With r2SCAN+rVV10, we obtain for H6 K2 O6 Pt1 [P-3] a cell volume V (Z = 1) of 154.3 Å³.
Calculations on Li1 Pd8 [I4/mmm] with GFN1-xTB (tight binding) yield a unit cell volume (Z = 2) of 276.6 Å³ and a volume per atom of 15.37 Å³.
Calculations on As1 Ba1 Rb1 Se4 [P21/m] with r2SCAN+rVV10 yield a volume of the unit cell of 454.0 Å³, a number of formula units Z of 2 and a volume per atom of 32.43 Å³.
Calculations on Ni1 Pt1 Ru2 Si4 [Pm] with PET-OMat-S (machine-learned potential) yield a volume of the conventional unit cell (Z = 1) of 109.4 Å³.
Calculations on cesium nickel trifluoride [Pm-3m] with r2SCAN yield a unit cell volume (Z = 1) of 72.83 Å³.
With r2SCAN, we obtain for Ba2ZnO3 [C2/c] a conventional cell volume of 837.6 Å³, a number of formula units Z of 8 and a volume per atom of 17.45 Å³.
With PBEsol, we obtain for Al1 As1 Ga1 Sb1 [Pmm2] a unit cell volume of 103.3 Å³, a number of formula units Z of 1 and a volume per atom of 25.82 Å³.
Calculations on Ba4CuAgAu2O8 [I4/mmm] with GAM yield a unit cell volume (Z = 2) of 616.6 Å³ and a volume per atom of 19.27 Å³.